Calculated properties

Formula; Symmetry; Method; Result
tetragonal PdCoFe2; P4/mmm; PBE; "unit cell volume 50.76 Å³; number of formula units Z 1"
vacancy-ordered double perovskite Rb2HfCl6; Fm-3m; r2SCAN; "unit cell volume 1058 Å³; number of atoms in the cell 36"
trigonal Co2Mn; P-3m1; PET-OMat-S (machine-learned potential); unit cell volume (Z = 1) 30.68 Å³
Sr2CoZnO2Se2; P3m1; MACE-MPA-0 (machine-learned potential); unit cell volume (8 atoms) 166.5 Å³
tetragonal BiBa4Te2Br; I4/mmm; HSE06; unit cell volume (Z = 2) 697.4 Å³
triclinic MoBa2N2; P-1; r2SCAN; "unit cell volume (Z = 16) 1934 Å³; volume per atom 24.18 Å³"
rhombohedral SnCr2C; R3m; HSE06; "unit cell volume (hexagonal axes) 172.4 Å³; number of atoms in the cell 12; volume per atom 14.37 Å³"
SnGe7Se5Te3; Pm; rev-vdW-DF2; "unit cell volume 412.9 Å³; number of atoms in the cell 16"
triclinic ZnMgSi2Sb3P; P1; N12; "unit cell volume (8 atoms) 204.3 Å³; volume per atom 25.54 Å³"
YSc3S6; C2/m; r2SCAN; "unit cell volume 455.0 Å³; number of formula units Z 2; volume per atom 22.75 Å³"
triclinic N2H8ThW6S20Br8Cl6; P-1; HSE06+D3; "unit cell volume (Z = 1) 1080 Å³; volume per atom 21.17 Å³"
Cr5NiSe8; P2/m; r2SCAN; unit cell volume (14 atoms) 273.5 Å³